DFT results

Ni2In-type CaH₂, hole carriers | r2SCAN + SOC | maximum power factor divided by relaxation time at 300 K 4.5 ×10¹⁰ W/(m K² s) | maximum power factor divided by relaxation time at 600 K 11 ×10¹⁰ W/(m K² s) | maximum power factor divided by relaxation time at 900 K 19 ×10¹⁰ W/(m K² s)
Fe(BF4)2 in C2/m, (110) surface, ending in F over F and B, from the bulk band edges | r2SCAN+U+rVV10 | E_vac − E_CBM 4.38 eV
CuNbO₃F in P1̄, triclinic | r2SCAN+U | largest local moment 0.75 μB | volume magnetization μ_0M 0.00 T | energy change from FM to the most stable non-FM ordering -5 meV per magnetic atom
Sr3LaFe2Ta2O12 in P1 | r2SCAN+U | second-order elastic constant C24 -2.7 GPa | second-order elastic constant C25 -9.1 GPa | second-order elastic constant C26 -7.4 GPa | second-order elastic constant C34 -13.3 GPa | second-order elastic constant C35 7.1 GPa | second-order elastic constant C36 -8.3 GPa
Al₂SeS₂ in C2/m, monoclinic, at 300 K | r2SCAN+rVV10 | median mean free path (MFP) of heat-conducting phonons 13 nm | median v_g of heat-carrying phonons 2.6 km/s | thermal-conductivity-weighted median phonon lifetime 4.3 ps
β-TaON, Ti dopant on a Ta site | r2SCAN with HSE06 band edges | unpaired-electron count n_unp at a net charge of +3 0.00 | unpaired-electron count n_unp at a net charge of +2 1 | unpaired-electron count n_unp at a net charge of +1 0.00 | unpaired-electron count n_unp at a net charge of -1 0.00
C₈H₃₄Co₄N₄O₁₈P₆ in P1̄, triclinic | HSE06 | calculated E_g^dir 5.21 eV
BiClTe/GaS heterobilayer | r2SCAN+rVV10 with HSE06 band edges (remark: this method failed a lab check: barrier for holes) | valence band offset (GaS relative to BiClTe) -0.860 eV
Ca₃TaN₃ in Cmcm, orthorhombic, at 600 K | r²SCAN | wavenumber below which vibrational modes carry 50% of the heat current 59 cm-1 | wavenumber below which vibrational modes carry 90% of the heat current 223 cm-1
Zr₆₇W₂₈Si₅ metallic glass | r²SCAN (remark: a learned potential made the glass) | harmonic phonon specific heat at 500 K 0.215 J g⁻¹ K⁻¹ | harmonic phonon specific heat at 600 K 0.216 J g⁻¹ K⁻¹
TiVIr6 in P4/mmm | r²SCAN | B_0 335 GPa
Cu₂CrSiS₄ in I4̄2m, tetragonal | r²SCAN | copper electric field gradient (V_zz) -0.73 ×10²¹ V/m² | η of the EFG at Cu 0.02 | absolute value of eQV_zz/h at the copper nucleus 3.87 MHz | highest zero-field quadrupole resonance frequency of the Cu nuclei 1.94 MHz | chromium electric field gradient (V_zz) -2.62 ×10²¹ V/m² | η of the EFG at Cr 0.01
Hf₂NbTe₂ in I4/mmm, tetragonal | the Boltzmann equation for a metal (on r2SCAN's electron-phonon coupling, with PBEsol's spin-orbit correction) | electronic mean free path ℓ at T = 300 K from r²SCAN, with any spin–orbit coupling correction included 5.6 nm | r2SCAN electron-phonon resistivity at 300 K, SOC-corrected where applicable 41.64 μΩ·cm | ρ(300 K) for 8 nm × 8 nm wire (r2SCAN, SOC-corrected where applicable) 43.9 μΩ·cm | electron Drude lifetime τ_D at T = 300 K from r2SCAN, with spin–orbit correction if any 10.2 fs | maximum-to-minimum directional resistivity ratio 6.59 | phonon-limited resistivity along the most conductive direction at 300 K 29.87 μΩ·cm
NdZn₁₁ in I4₁/amd, tetragonal, neutral Nd vacancy, Nd-rich | r²SCAN | formation energy 3.44 eV
BaIrSi₂ in R3̄m, rhombohedral | r²SCAN | Ba-5d N(E_F) per eV per Ba atom 0.67 | Ir-5d N(E_F) per eV per Ir atom 0.62 | Si-3p N(E_F) per eV per Si atom 0.51
SrBa₂YTe₄ in P2/m, monoclinic | HSE06 | atomic volume 37.4 Å^3/atom
Bi2HfF11 in Ibam | HSE06 | calculated energy gap 0.00 eV
NbTi₂Te₂Se₄ in C2/m, monoclinic | HSE06 (remark: doubtful: it includes the strain energy of another functional's geometry) | mixing enthalpy with respect to C2/m NbTi₂Te₆ and C2/m NbTi₂Se₆ 6.110 meV per atom
TiV3O8 in P1 | r2SCAN+U | titanium electric field gradient (V_zz) 2.48 ×10²¹ V/m² | η of the EFG at Ti 0.72 | absolute value of eQV_zz/h at the titanium nucleus 14.8 MHz | highest zero-field quadrupole resonance frequency of the Ti nuclei 3.00 MHz
Ba3MoO6 in C2/m, O vacancy, site 4i at 0.3 0 0.2, in the growth that favours it most | r2SCAN with HSE06 band edges (remark: further charges may be stable; The perfect crystal gains by a distortion that a defect or a carrier set off in another calculation, so it is probably unstable at 0 K, and these numbers are for the undistorted form) | midgap formation energy -2.01 eV
CH3NH3SnBr3 in Pm | HSE06 | calculated energy gap 1.27 eV
Cs₂RbPaSe₄ in P2/m, monoclinic | r2SCAN+rVV10 | c_v at 298 K 0.217 J g⁻¹ K⁻¹
MnIr₂Al₄ in R3̄m, rhombohedral | r²SCAN | crystallographic density D_x 8.72 g/cm3 | energy relative to the most stable decomposition products -63 meV per atom | atomization energy per atom 5.40 eV atom⁻¹ | DOS at the Fermi level 0.26 per eV per atom
DyCdGa in P6̄2m, hexagonal | r²SCAN | resistivity–mean free path product along the worst axis 145 ×10⁻¹⁶ Ω m²